Computed values

| compound | symmetry | method | result |
|---|---|---|---|
| KNaLiRhH6 | F-43m | mBEEF | unit-cell volume (40 atoms) 434.7 Å³ |
| Au9Zn2 | C2/m | DFT-r2SCAN | unit-cell volume 372.7 Å³; number of atoms in the cell 22 |